{"formula": "triclinic C8H6BCl2N", "sg": "P-1", "xc": "r²SCAN+rVV10", "E_f [eV/atom]": -0.08}
{"formula": "monoclinic NiPdS4 (nickel palladium sulfide)", "sg": "C2/c", "case": "evaluated at temperature T = 600 K", "xc": "r²SCAN+rVV10", "κph ∥ a [W/mK]": 4.0, "κ_lat (b axis) [W/mK]": 0.55, "c-axis phonon thermal conductivity kph [W/mK]": 3.5}
{"formula": "monoclinic molybdenum tetrabromide (MoBr4)", "sg": "C2/m", "case": "neutral Mo vacancy, supercell size: 30 atoms", "xc": "mBEEF", "remark": "doubtful: the cell, or its vacuum, may be too small for this result", "total spin moment per cell [Bohr magnetons]": 4, "maximum local spin moment [Bohr magnetons]": 1.026}
{"formula": "orthorhombic V-Rh-Co-Ni compound VRhCoNi", "sg": "Pmmm", "xc": "RPA@PBEsol", "remark": "doubtful: it includes the strain energy of another functional's geometry", "E_f [eV/atom]": -0.22}